DFT results

crystal & space group & functional & result \\
\hline
Hf2IrMn & Fm-3m & r²SCAN & mean Bader atomic volume of hafnium 12.9 Å3; mean Bader atomic volume of manganese 15.3 Å3; mean Bader atomic volume of iridium 24.9 Å3 \\
Nb2Ru & P-3m1 & r²SCAN & mean Bader atomic volume of niobium 14.8 Å3; mean Bader atomic volume of ruthenium 19.5 Å3 \\
CaF6Te & Fm-3m & r²SCAN & mean Bader atomic volume of calcium 12.1 Å3; mean Bader atomic volume of tellurium 13.1 Å3; mean Bader atomic volume of fluorine 18.0 Å3 \\
C2Nb3Sn2Zr & P3m1 & r²SCAN & mean Bader atomic volume of zirconium 13.9 Å3; mean Bader atomic volume of niobium 14.0 Å3; mean Bader atomic volume of tin 25.1 Å3; mean Bader atomic volume of carbon 12.3 Å3 \\
Y2Pt9Bi & P4/mmm & r²SCAN & mean Bader atomic volume of yttrium 12.1 Å3; mean Bader atomic volume of platinum 18.6 Å3; mean Bader atomic volume of bismuth 16.6 Å3 \\
C8H12Cl6CuN4S2 & P-1 & r2SCAN+rVV10 & mean Bader atomic volume of copper 13.4 Å3; mean Bader atomic volume of carbon 9.1 Å3; mean Bader atomic volume of nitrogen 15.1 Å3; mean Bader atomic volume of hydrogen 4.5 Å3; mean Bader atomic volume of sulfur 24.1 Å3; mean Bader atomic volume of chlorine 31.3 Å3 \\
Be2Cl6HgTl2 & P-1 & r2SCAN+rVV10 & mean Bader atomic volume of thallium 31.8 Å3; mean Bader atomic volume of mercury 38.0 Å3; mean Bader atomic volume of beryllium 1.8 Å3; mean Bader atomic volume of chlorine 30.3 Å3 \\
CrPd12In3 & P4/mmm & r²SCAN & mean Bader atomic volume of chromium 10.8 Å3; mean Bader atomic volume of palladium 16.3 Å3; mean Bader atomic volume of indium 14.5 Å3 \\
C7H6CoN4 & C2/c & r2SCAN+rVV10 & mean Bader atomic volume of cobalt 12.3 Å3; mean Bader atomic volume of carbon 10.6 Å3; mean Bader atomic volume of nitrogen 12.8 Å3; mean Bader atomic volume of hydrogen 7.1 Å3 \\
Ca2O4Rh & Pbam & r²SCAN & mean Bader atomic volume of calcium 11.4 Å3; mean Bader atomic volume of rhodium 11.7 Å3; mean Bader atomic volume of oxygen 12.8 Å3 \\
BaP & Pbca & r2SCAN+rVV10 & mean Bader atomic volume of barium 29.6 Å3; mean Bader atomic volume of phosphorus 35.1 Å3 \\
Ni5Sc6Sn & Cmmm & r²SCAN & mean Bader atomic volume of scandium 11.2 Å3; mean Bader atomic volume of nickel 21.3 Å3; mean Bader atomic volume of tin 27.4 Å3 \\
Rb4Au6S5 & P-62c & r2SCAN+rVV10 & mean Bader atomic volume of rubidium 27.2 Å3; mean Bader atomic volume of gold 29.1 Å3; mean Bader atomic volume of sulfur 26.8 Å3 \\
Li2OsBr6 & P-31m & r2SCAN+rVV10 & mean Bader atomic volume of lithium 3.7 Å3; mean Bader atomic volume of osmium 15.4 Å3; mean Bader atomic volume of bromine 33.8 Å3 \\
Bi2S4Zn & C2/m & r²SCAN & mean Bader atomic volume of bismuth 23.1 Å3; mean Bader atomic volume of zinc 12.0 Å3; mean Bader atomic volume of sulfur 27.1 Å3 \\
Ca2Cu15Ga2 & R-3m & r²SCAN & mean Bader atomic volume of calcium 12.9 Å3; mean Bader atomic volume of copper 13.8 Å3; mean Bader atomic volume of gallium 14.8 Å3 \\
BaFe2P2 & I4/mmm & r²SCAN & mean Bader atomic volume of barium 25.5 Å3; mean Bader atomic volume of iron 12.1 Å3; mean Bader atomic volume of phosphorus 23.4 Å3 \\
Se3Tl2 & C2/c & r2SCAN+rVV10 & mean Bader atomic volume of thallium 28.1 Å3; mean Bader atomic volume of selenium 27.2 Å3 \\
Ba5Hf4S13 & I4/mmm & r2SCAN+rVV10 & mean Bader atomic volume of barium 27.4 Å3; mean Bader atomic volume of hafnium 11.7 Å3; mean Bader atomic volume of sulfur 28.9 Å3 \\
Rb2GaAlTe4 & Fddd & r2SCAN+rVV10 & mean Bader atomic volume of rubidium 32.0 Å3; mean Bader atomic volume of gallium 17.4 Å3; mean Bader atomic volume of aluminum 7.9 Å3; mean Bader atomic volume of tellurium 53.5 Å3 \\
Al2PdPt4Y & I4/mmm & r²SCAN & mean Bader atomic volume of yttrium 12.9 Å3; mean Bader atomic volume of palladium 17.9 Å3; mean Bader atomic volume of platinum 21.6 Å3; mean Bader atomic volume of aluminum 4.4 Å3 \\
C26H32N4NiO4P2S4 & P-1 & r2SCAN+rVV10 & mean Bader atomic volume of sulfur 30.4 Å3 \\
Cr2Rh8Zn & C2/m & r²SCAN & mean Bader atomic volume of chromium 9.8 Å3; mean Bader atomic volume of rhodium 14.9 Å3; mean Bader atomic volume of zinc 10.6 Å3 \\
CeK4O12Pu3 & C2/m & r2SCAN+U & mean Bader atomic volume of potassium 18.3 Å3; mean Bader atomic volume of cerium 15.6 Å3; mean Bader atomic volume of plutonium 14.3 Å3; mean Bader atomic volume of oxygen 15.2 Å3 \\